DFT results

Calculations on CoV₂S₄ (cobalt vanadium sulfide) (C2/m) with r2SCAN yield a G-modulus of 55.7 GPa, a Young's modulus (Y) of 136 GPa, a Poisson ratio of 0.22, a volumetric mass density of 4.24 g/cm^3, a B of 79.5 GPa and a universal anisotropy index (5G_V/G_R + K_V/K_R − 6) of 0.32.
Calculations on YCoGa3Ge (I4mm) with r2SCAN yield a G-modulus of 57 GPa and a Young's modulus (Y) of 143 GPa.
Calculations on the Sc-Zr-Ti compound Sc₃ZrTi (Amm2) with r2SCAN yield a G-modulus of 37.7 GPa, a Young's modulus (Y) of 95.2 GPa, a Poisson ratio of 0.26, a volumetric mass density of 3.97 g/cm^3, a B of 66.8 GPa and a universal anisotropy index (5G_V/G_R + K_V/K_R − 6) of 0.36.
With r2SCAN, we obtain for CdP₂ (cadmium phosphide) (Pna2₁) a G-modulus of 30.1 GPa, a Young's modulus (Y) of 77.6 GPa, a Poisson ratio of 0.29, a volumetric mass density of 4.12 g/cm^3, a B of 61.8 GPa and a universal anisotropy index (5G_V/G_R + K_V/K_R − 6) of 0.21. In experiments on it, the density is 4.19 g/cm³ (α, single crystal, directly measured density).
Calculations on Mn2Pt3Cu3 (Pmmm) with r2SCAN yield a G-modulus of 73.7 GPa, a Young's modulus (Y) of 195 GPa, a Poisson ratio of 0.32, a volumetric mass density of 13.4 g/cm^3, a B of 180 GPa and a universal anisotropy index (5G_V/G_R + K_V/K_R − 6) of 0.77.
Calculations on the La-Y-Ni compound La₃YNi₄ (Pmm2) with r2SCAN yield a G-modulus of 16.0 GPa, a Young's modulus (Y) of 43.9 GPa, a Poisson ratio of 0.38, a volumetric mass density of 6.98 g/cm^3, a B of 58.4 GPa and a universal anisotropy index (5G_V/G_R + K_V/K_R − 6) of 1.2.
With r2SCAN+rVV10, we obtain for Ba1 La3 Sb1 Te3 (P4/mmm) a G-modulus of 27 GPa and a Young's modulus (Y) of 69 GPa.
Calculations on Ni₁₉Ge₁₂ (nickel germanide) (C2) with r2SCAN yield a G-modulus of 62 GPa and a Young's modulus (Y) of 166 GPa.
With r2SCAN, we obtain for La₄Hf₃O₁₂ (lanthanum hafnium oxide) (P-1) a G-modulus of 63.0 GPa, a Young's modulus (Y) of 167 GPa, a Poisson ratio of 0.32, a volumetric mass density of 7.66 g/cm^3, a B of 154 GPa and a universal anisotropy index (5G_V/G_R + K_V/K_R − 6) of 0.21.
With r2SCAN, we obtain for Ag1 Cd1 Cu1 S4 Si1 (I-4) a G-modulus of 23.2 GPa, a Young's modulus (Y) of 63.0 GPa, a Poisson ratio of 0.36, a volumetric mass density of 4.44 g/cm^3, a B of 72.4 GPa and a universal anisotropy index (5G_V/G_R + K_V/K_R − 6) of 0.66.
With r2SCAN, we obtain for Y₄ScS₇ (yttrium scandium sulfide) (Cm) a G-modulus of 42.7 GPa, a Young's modulus (Y) of 109 GPa, a Poisson ratio of 0.28, a volumetric mass density of 3.92 g/cm^3, a B of 83.6 GPa and a universal anisotropy index (5G_V/G_R + K_V/K_R − 6) of 0.34.
With r2SCAN, we obtain for Ti4MoN4 (I4/m) a G-modulus of 177 GPa, a Young's modulus (Y) of 436 GPa, a Poisson ratio of 0.23, a volumetric mass density of 6.10 g/cm^3, a B of 274 GPa and a universal anisotropy index (5G_V/G_R + K_V/K_R − 6) of 0.16.
With r2SCAN, we obtain for Y₂Al₃Ge (yttrium aluminum germanide) (Pmm2) a G-modulus of 51.7 GPa, a Young's modulus (Y) of 126 GPa, a Poisson ratio of 0.22, a volumetric mass density of 4.28 g/cm^3, a B of 67.1 GPa and a universal anisotropy index (5G_V/G_R + K_V/K_R − 6) of 0.95.
With r2SCAN, we obtain for the Sr-Zn-Al compound SrZn₃Al (I4mm) a G-modulus of 27.5 GPa, a Young's modulus (Y) of 70.9 GPa, a Poisson ratio of 0.29, a volumetric mass density of 5.02 g/cm^3, a B of 55.8 GPa and a universal anisotropy index (5G_V/G_R + K_V/K_R − 6) of 0.51.
With r2SCAN, we obtain for KCr₃Ir₂S₈ (potassium chromium iridium sulfide) (C2/m) a G-modulus of 39 GPa and a Young's modulus (Y) of 99 GPa.
Calculations on CaPdZn₂Si (calcium palladium zinc silicide) (Imm2) with r2SCAN yield a G-modulus of 27.2 GPa, a Young's modulus (Y) of 73.6 GPa, a Poisson ratio of 0.35, a volumetric mass density of 5.64 g/cm^3, a B of 81.8 GPa and a universal anisotropy index (5G_V/G_R + K_V/K_R − 6) of 0.87.
Calculations on Zr4CN (Imma) with r2SCAN yield a G-modulus of 54 GPa and a Young's modulus (Y) of 143 GPa.
With r2SCAN, we obtain for AgZn7Al12 (R-3) a G-modulus of 6.3 GPa, a Young's modulus (Y) of 18.3 GPa, a Poisson ratio of 0.46, a volumetric mass density of 4.57 g/cm^3, a B of 79.1 GPa and a universal anisotropy index (5G_V/G_R + K_V/K_R − 6) of 6.8.
Calculations on Sc4NiPd2Ag (R-3m) with r2SCAN yield a G-modulus of 36.4 GPa, a Young's modulus (Y) of 98.3 GPa, a Poisson ratio of 0.35, a volumetric mass density of 6.51 g/cm^3, a B of 110 GPa and a universal anisotropy index (5G_V/G_R + K_V/K_R − 6) of 0.03.
Calculations on Y₂Sc₂In₂O (yttrium scandium indium oxide) (I4/mmm) with r2SCAN yield a G-modulus of 51.0 GPa, a Young's modulus (Y) of 126 GPa, a Poisson ratio of 0.23, a volumetric mass density of 5.44 g/cm^3, a B of 78.0 GPa and a universal anisotropy index (5G_V/G_R + K_V/K_R − 6) of 0.47.
Calculations on LaNbAsO (P4/nmm) with r2SCAN yield a G-modulus of 48.1 GPa, a Young's modulus (Y) of 124 GPa, a Poisson ratio of 0.29, a volumetric mass density of 6.82 g/cm^3, a B of 96.0 GPa and a universal anisotropy index (5G_V/G_R + K_V/K_R − 6) of 0.49.
With r2SCAN+rVV10, we obtain for As1 Bi3 La8 Te4 (R-3m) a G-modulus of 31.5 GPa, a Young's modulus (Y) of 80.1 GPa, a Poisson ratio of 0.27, a volumetric mass density of 7.05 g/cm^3, a B of 58.3 GPa and a universal anisotropy index (5G_V/G_R + K_V/K_R − 6) of 2.2.
With r2SCAN, we obtain for ordered Mg₀.₅Hg₀.₅Te (I-42d) a G-modulus of 14 GPa and a Young's modulus (Y) of 36 GPa.
With r2SCAN+rVV10, we obtain for TiW₂O₈ (titanium tungsten oxide) (C2/c) a G-modulus of 57 GPa and a Young's modulus (Y) of 150 GPa.
With r2SCAN, we obtain for Cu2Sb-type MnAlGe (P4/nmm) a G-modulus of 72 GPa and a Young's modulus (Y) of 177 GPa.
With r2SCAN+U, we obtain for Mg₂VO₃ (magnesium vanadium oxide) (C2/m) a G-modulus of 124 GPa and a Young's modulus (Y) of 300 GPa.
Calculations on As2 Se6 Te1 (C2/m) with r2SCAN+rVV10 yield a G-modulus of 16.4 GPa, a Young's modulus (Y) of 43.1 GPa, a Poisson ratio of 0.31, a volumetric mass density of 5.71 g/cm^3, a B of 33.9 GPa and a universal anisotropy index (5G_V/G_R + K_V/K_R − 6) of 2.4.
Calculations on Ca1 Fe3 O13 P3 (P2₁/m) with r2SCAN+U yield a G-modulus of 48.9 GPa, a Young's modulus (Y) of 127 GPa, a Poisson ratio of 0.29, a volumetric mass density of 3.52 g/cm^3, a B of 98.8 GPa and a universal anisotropy index (5G_V/G_R + K_V/K_R − 6) of 0.68.
With r2SCAN, we obtain for Cs2 O3 Te1 (P-3) a G-modulus of 8 GPa and a Young's modulus (Y) of 21 GPa.
Calculations on Cu(NO₃)₂·6H₂O (P-1) with r2SCAN+rVV10 yield a G-modulus of 11.2 GPa, a Young's modulus (Y) of 29.5 GPa, a Poisson ratio of 0.31, a volumetric mass density of 2.22 g/cm^3, a B of 22.9 GPa and a universal anisotropy index (5G_V/G_R + K_V/K_R − 6) of 2.1. In experiments on Cu(NO3)2·6H2O (P-1), the density is 2.074 g/cm³.
With r2SCAN, we obtain for Ti₃InO (titanium indium oxide) (Cmcm) a G-modulus of 65.1 GPa, a Young's modulus (Y) of 169 GPa, a Poisson ratio of 0.30, a volumetric mass density of 6.13 g/cm^3, a B of 141 GPa and a universal anisotropy index (5G_V/G_R + K_V/K_R − 6) of 0.41.
Calculations on Al1 K1 O7 P2 (P2₁/c) with r2SCAN yield a G-modulus of 51.4 GPa, a Young's modulus (Y) of 124 GPa, a Poisson ratio of 0.20, a volumetric mass density of 2.91 g/cm^3, a B of 68.7 GPa and a universal anisotropy index (5G_V/G_R + K_V/K_R − 6) of 0.33. Experimentally, Al1 K1 O7 P2 (P21/c) has a density of 2.923 g/cm³ (monoclinic, experimental density).